Computed values

| Formula | Symmetry | Method | Remark | Result |
|---|---|---|---|---|
| Ni3Ta7O20 | Cmmm | r²SCAN | - | cell volume V (60 atoms) 680.4 Å³ |
| cubic CCl4 | I-43m | r2SCAN+D4 | - | cell volume V (10 atoms) 278.3 Å³ |
| tetragonal CuGeOS | P4/nmm | r2SCAN+rVV10 | - | cell volume V (8 atoms) 141.5 Å³ |
| rhombohedral TlCsH2 | R-3m | GGA-PBEsol | - | cell volume V (hexagonal axes, Z = 3) 256.0 Å³; volume per atom 21.34 Å³ |
| tetragonal MoTaN | P4/nmm | r²SCAN | - | cell volume V (6 atoms) 74.00 Å³ |
| tetragonal CuCs3F5 | P4/mbm | r²SCAN | - | cell volume V 403.2 Å³; number of formula units Z 2; volume per atom 22.40 Å³ |
| triclinic AlPdAg5 | P1 | r²SCAN | - | cell volume V (Z = 1) 115.8 Å³ |
| monoclinic AlGaIn2S5O | Cm | MACE-MPA-0 (machine-learned potential) | - | cell volume V (Z = 2) 392.5 Å³ |
| monoclinic ZrThF8 | P2_1/c | r²SCAN | - | cell volume V (80 atoms) 1142 Å³ |
| cubic RhSrNaH6 | F-43m | r²SCAN | - | cell volume V (Z = 4) 411.1 Å³; volume per atom 11.42 Å³ |
| rhombohedral ZnSiN2 | R-3m | PET-OMat-S+D3(BJ) (machine-learned potential) | - | cell volume V (hexagonal axes) 102.7 Å³; number of formula units Z 3 |
| tetragonal PdHf2 | I4/mmm | GGA-PBE | - | cell volume V 117.7 Å³; number of formula units Z 2; volume per atom 19.61 Å³ |
| orthorhombic AlIn3Sc2N6 | Amm2 | PET-MAD-S 1.6 (machine-learned potential) | - | cell volume V 276.2 Å³; number of formula units Z 2 |
| monoclinic Sn3HfS5Se3 | Pm | rVV10 | - | cell volume V 299.0 Å³; number of formula units Z 1; volume per atom 24.92 Å³ |
| tetragonal PbMnSc | P4/nmm | r²SCAN | - | cell volume V 131.5 Å³; number of formula units Z 2 |
| Al6N5P | P3m1 | PET-OMAD-S (machine-learned potential) | - | cell volume V (12 atoms) 140.6 Å³ |
| tetragonal NiSe | P4/nmm | PBE+D3(BJ) | - | cell volume V (4 atoms) 66.69 Å³; volume per atom 16.67 Å³ |
| Cu2ScAlO4 | R-3m | rigid-ion Morse (force field) | - | cell volume V (hexagonal axes, Z = 6) 544.0 Å³ |
| WIrAl2 | P4/nmm | r²SCAN | - | cell volume V (8 atoms) 116.2 Å³ |
| monoclinic PtSnS2Se2 | P2/m | PET-OMat-S+D3(BJ) (machine-learned potential) | - | cell volume V 128.4 Å³; number of formula units Z 1 |
| tetragonal Bi2U | P4/nmm | HISS | not the ground state; doubtful | cell volume V 190.8 Å³; number of atoms in the cell 6 |
| orthorhombic Cd2RbCl5 | Cmcm | r2SCAN+rVV10 | - | cell volume V (32 atoms) 843.5 Å³ |
| WCl3 | Pm-3m | BEEF-vdW | - | cell volume V 111.2 Å³; number of atoms in the cell 4 |
| rhombohedral B2CS | R3m | GGA-PBEsol | - | cell volume V (hexagonal axes, Z = 3) 107.2 Å³; volume per atom 8.931 Å³ |